DFT results

4H-SiC (No. 186), point defect N(C), Wyck. 2b, frac. coords. 1/3 2/3 0.44 | HSE06 (remark: further charges may be stable) | transition level below conduction band (+1/0): 0.05 eV; vs lab value: SiC (4H, P63mc): defect level below the conduction band = 0.053 eV (for N, donor, N on carbon site, thermal admittance spectroscopy)
ScAlN2 (No. 26), point defect V(Sc) | HSE06 | transition level below conduction band (+3/+2): 3.47 eV | transition level above valence band (-2/-3): 2.07 eV | transition level below conduction band (-2/-3): 2.16 eV
Ca2V2O7 (C2/m), N on O's site, site 2c at 0 0 0.5 | r2SCAN with HSE06 band edges | transition level below conduction band (+3/+2): 3.95 eV